| Formula | Symmetry | System | Method | HSE06 adsorption energy of H [eV] |
|---|---|---|---|---|
| BiAuTe | C2/m | (100) surface | the study of adsorption in HSE06 (starting from r²SCAN+rVV10's structures) | 0.35 |